1:2 ordered perovskite barium magnesium niobium oxide, F_O center, Wyckoff site 6i, x = 0.17, y = 0.83, z = 0.67; DFT-HSE06 (remark: further charges may be stable); ε(0/+) − Ev 3.96 eV; Ec − ε(0/+) 0.31 eV